Simulation summary

When GeBi2S4 (I-4m2, tetragonal) is calculated with r²SCAN+rVV10, the cell volume V (14 atoms) is 339.9 Å³ and the volume per atom is 24.28 Å³.
We ran PET-OMat-S (machine-learned potential) on In3Ni5 (Cmmm, orthorhombic) and found that its cell volume V is 229.0 Å³, its number of atoms in the cell is 16 and its volume per atom is 14.31 Å³.
When BiHo2O2 (I4/mmm, tetragonal) is calculated with r²SCAN, the cell volume V (10 atoms) is 197.3 Å³ and the volume per atom is 19.73 Å³.
When CsVN2 (C2/c) is calculated with r²SCAN+rVV10, the cell volume V is 353.1 Å³, the number of atoms in the cell is 16 and the volume per atom is 22.07 Å³.
We ran HISS on AuIr2CoY2 (C2/m, monoclinic) and found that its cell volume V is 216.4 Å³, its number of formula units Z is 2 and its volume per atom is 18.03 Å³.
When Sb3Al2N3P2 (Cm, monoclinic) is calculated with PET-OMat-S (machine-learned potential), the cell volume V (20 atoms) is 409.8 Å³ and the volume per atom is 20.49 Å³.
When ScInN2 (P3m1, trigonal) is calculated with HSE06, the cell volume V is 223.6 Å³, the number of formula units Z is 4 and the volume per atom is 13.97 Å³.
When Pb2O3 (P2_1/c, monoclinic) is calculated with LDA, the cell volume V (20 atoms) is 297.8 Å³.
When VRbF3 (P6_3/mmc, hexagonal) is calculated with r²SCAN+rVV10, the cell volume V (Z = 2) is 156.3 Å³.
When GaAlP2 (P-4m2) is calculated with PET-OMat-S (machine-learned potential), the cell volume V is 83.52 Å³ and the number of atoms in the cell is 4.
When CaMgC2O6 (R-3c, rhombohedral) is calculated with r²SCAN, the cell volume V (hexagonal axes, Z = 6) is 642.6 Å³ and the volume per atom is 10.71 Å³.
We ran PET-OMat-S (machine-learned potential) on Sn8AuPd (C222, orthorhombic) and found that its cell volume V (20 atoms) is 514.0 Å³.
We ran PET-OMAD-S (machine-learned potential) on C (Fd-3m, cubic) and found that its cell volume V (8 atoms) is 44.90 Å³.
We ran r²SCAN+rVV10 on KHfSe2F (P21/m) and found that its cell volume V (10 atoms) is 244.8 Å³ and its volume per atom is 24.48 Å³.
When Zn6TiO8 (Fm-3m) is calculated with SevenNet-0 (machine-learned potential), the cell volume V (60 atoms) is 648.8 Å³ and the volume per atom is 10.81 Å³.
When Ni5Pd2 (C2/m, monoclinic) is calculated with PET-OMat-S (machine-learned potential), the cell volume V is 170.6 Å³ and the number of formula units Z is 2.